Computed values

Calculations on LaFe4B in P6/mmm with DFT-r2SCAN yield a unit cell volume of 168.5 Å³, a number of atoms in the cell of 12 and a volume per atom of 14.04 Å³.
With DFT-r2SCAN, we obtain for Pt2MnAl in Fm-3m a unit-cell volume (16 atoms) of 234.6 Å³.
With DFT-PBE, we obtain for the scandium gallium arsenide ScGaAs₂ in P3m1, trigonal a cell volume V of 106.1 Å³, a number of atoms in the cell of 4 and a volume per atom of 26.52 Å³.
With revPBE, we obtain for intermetallic NbAl in R3̄m, rhombohedral a volume of the conventional unit cell (hexagonal axes, Z = 3) of 105.4 Å³.
Calculations on ordered ZnSe₀.₇₅S₀.₂₅ in P4̄3m, cubic with DFT-PBEsol yield a volume of the unit cell of 172.7 Å³ and a number of atoms in the cell of 8.
Calculations on SiP2N4S in Pmmn with r²SCAN+rVV10 yield a unit-cell volume (16 atoms) of 248.3 Å³.
Calculations on uranyl molybdate in R3, rhombohedral with r²SCAN+rVV10 yield a conventional cell volume (hexagonal axes, Z = 3) of 334.6 Å³.
With r²SCAN+rVV10, we obtain for cubic platinum dibismuthide a unit cell volume (Z = 4) of 305.3 Å³.
With PET-OMat-S (machine-learned potential), we obtain for intermetallic LaYIrPd in F4̄3m, cubic a unit cell volume of 358.8 Å³ and a number of atoms in the cell of 16.
Calculations on the lead tin selenide Pb₅SnSe₆ in P3̄m1, trigonal with DFT-r2SCAN yield a cell volume (Z = 1) of 349.5 Å³.
Calculations on yttrium dioxymonocyanamide in Immm, orthorhombic with DFT-r2SCAN yield a unit cell volume (Z = 2) of 235.9 Å³.
With MACE-MPA-0 (machine-learned potential), we obtain for intermetallic BaSr in Cmmm, orthorhombic a volume of the unit cell of 233.3 Å³ and a number of formula units Z of 2.